Simulation summary

EAM (force field) gives rhombohedral Pt<sub>2</sub>Ni<sub>4</sub>Al<sub>9</sub> (space group #146) a unit-cell volume (hexagonal axes) of 707.8 Å³, a number of atoms in the cell of 45 and a volume per atom of 15.73 Å³.

r2SCAN+U predicts that monoclinic VAgF<sub>7</sub> (space group #11) has a unit-cell volume (18 atoms) of 294.8 Å³ and a volume per atom of 16.38 Å³.

r2SCAN+rVV10 predicts that tetragonal Rb<sub>4</sub>IBr<sub>3</sub> (space group #139) has a unit-cell volume of 679.2 Å³ and a number of formula units Z of 2.

mBEEF gives tetragonal Al<sub>7</sub>ZnSr<sub>2</sub> (space group #115) a unit-cell volume of 219.2 Å³, a number of formula units Z of 1 and a volume per atom of 21.92 Å³.

r2SCAN predicts that Zr5Cd4PbB8 (space group P3m1) has a unit-cell volume of 264.1 Å³, a number of formula units Z of 1 and a volume per atom of 14.67 Å³.

HSE06+D3 predicts that monoclinic As<sub>2</sub>S<sub>3</sub> (arsenic(III) sulfide) (space group #14) has a unit-cell volume (20 atoms) of 435.4 Å³.

PET-MAD-S 1.6 (machine-learned potential) predicts that rhombohedral TaCu<sub>3</sub>S<sub>3</sub>Te (space group #160) has a unit-cell volume (hexagonal axes, 24 atoms) of 529.1 Å³.

MS2 predicts that CuAu-I ordered GaInAs<sub>2</sub> has a unit-cell volume of 101.4 Å³, a number of formula units Z of 1 and a volume per atom of 25.35 Å³.

MACE-MPA-0+D3(BJ) (machine-learned potential) predicts that cubic Sn<sub>2</sub>LaKO<sub>6</sub> (space group #225) has a unit-cell volume (40 atoms) of 537.8 Å³.

MACE-MPA-0 (machine-learned potential) gives RbSiH2 (space group C2) a unit-cell volume of 363.1 Å³, a number of formula units Z of 4 and a volume per atom of 22.70 Å³.

PBEsol gives hexagonal PtMgGe (space group #189) a unit-cell volume (9 atoms) of 149.7 Å³ and a volume per atom of 16.63 Å³.

PBEsol predicts that trechmannite (AgAsS<sub>2</sub>) has a unit-cell volume (hexagonal axes) of 1475 Å³, a number of formula units Z of 18 and a volume per atom of 20.48 Å³.

BLYP predicts that monoclinic CuBa<sub>2</sub>TeO<sub>6</sub> (space group #12) (remark: it relaxed far from the starting structure) has a unit-cell volume of 644.0 Å³, a number of formula units Z of 4 and a volume per atom of 16.10 Å³.

PBEsol predicts that 21H-SiC (space group P3m1) has a unit-cell volume (42 atoms) of 434.1 Å³.

r2SCAN predicts that monoclinic Mo<sub>2</sub>H (space group #12) has a unit-cell volume (6 atoms) of 67.19 Å³ and a volume per atom of 11.20 Å³.

r2SCAN gives A15 trivanadium silicide (space group #223) a unit-cell volume (Z = 2) of 102.3 Å³.

PBEsol predicts that RhAu (space group I41/amd) has a unit-cell volume of 124.2 Å³, a number of atoms in the cell of 8 and a volume per atom of 15.52 Å³.

SG4 gives orthorhombic GaAl<sub>2</sub>CuLa (space group #42) a unit-cell volume of 377.3 Å³, a number of formula units Z of 4 and a volume per atom of 18.86 Å³.

r2SCAN+D4 predicts that rhombohedral LaWN<sub>3</sub> (lanthanum tungsten nitride) (space group #160) has a unit-cell volume (hexagonal axes) of 193.8 Å³ and a number of formula units Z of 3.

LDA gives B1 cadmium telluride a unit-cell volume (8 atoms) of 206.9 Å³.

PET-OMat-S+D3(BJ) (machine-learned potential) gives hexagonal Ga<sub>5</sub>AlN<sub>6</sub> (space group #187) a unit-cell volume (Z = 1) of 190.1 Å³.

r2SCAN0 predicts that cubic Hf<sub>7</sub>YO<sub>16</sub> (space group #225) has a unit-cell volume of 1046 Å³ and a number of formula units Z of 4.

PBEsol gives Nb2WAu2 (space group I4/mmm) a unit-cell volume of 168.1 Å³ and a number of atoms in the cell of 10.

r2SCAN0 gives orthorhombic ZnCa<sub>2</sub>O<sub>3</sub> (space group #71) a unit-cell volume (Z = 2) of 152.3 Å³.

PBEsol gives rhombohedral Ge<sub>2</sub>AlTaO<sub>6</sub> (space group #166) a unit-cell volume (hexagonal axes) of 354.6 Å³ and a number of formula units Z of 3.

r2SCAN+rVV10 gives trigonal Zn<sub>3</sub>BaO<sub>4</sub> (space group #152) a unit-cell volume of 330.5 Å³ and a number of formula units Z of 3.

PET-OMat-S (machine-learned potential) predicts that tetragonal AlPu<sub>3</sub> (space group #99) has a unit-cell volume (4 atoms) of 84.76 Å³ and a volume per atom of 21.19 Å³.

r2SCAN gives D019 Rh<sub>3</sub>Mo (space group #194) a unit-cell volume of 112.0 Å³ and a number of formula units Z of 2.

r2SCAN+rVV10 predicts that trigonal TaSi<sub>5</sub>C<sub>6</sub> (space group #156) has a unit-cell volume of 131.3 Å³ and a number of formula units Z of 1.

B3LYP gives tetragonal CdIn<sub>2</sub>O<sub>4</sub> (cadmium indate) (space group #111) a unit-cell volume (Z = 1) of 126.5 Å³ and a volume per atom of 18.08 Å³.

PBE predicts that orthorhombic GeMoCSn (space group #25) has a unit-cell volume of 79.95 Å³, a number of formula units Z of 1 and a volume per atom of 19.99 Å³.

r2SCAN gives monoclinic Fe<sub>2</sub>K<sub>2</sub>O<sub>3</sub>Se (space group #5) a unit-cell volume (Z = 2) of 312.0 Å³.